Computed values

MoNa3O4 in Pmn21, orthorhombic was studied in r²SCAN+U+rVV10, where its four-phonon scattering fraction for heat-carrying modes at 300 K from the Boltzmann transport equation with r2SCAN+U equals 18.0 % and its phonon mean free path at 50% cumulative lattice thermal conductivity at 300 K (BTE, r2SCAN+U) equals 12.0 nm.
MgVO2 in P4/mmm (temperature: 300) was studied in r²SCAN+U, where its four-phonon scattering fraction for heat-carrying modes at 300 K from the Boltzmann transport equation with r2SCAN+U equals 9.8 %, its phonon mean free path at 50% cumulative lattice thermal conductivity at 300 K (BTE, r2SCAN+U) equals 39.1 nm and its enhancement of lattice thermal conductivity by isotopic purification at 300 K (r2SCAN+U) equals 3.7 %.
Within r²SCAN+U, PtNi6O8 in Fm-3m, cubic (temperature: 300) is found to have a four-phonon scattering fraction for heat-carrying modes at 300 K from the Boltzmann transport equation with r2SCAN+U of 6.7 % and a phonon mean free path at 50% cumulative lattice thermal conductivity at 300 K (BTE, r2SCAN+U) of 134.9 nm.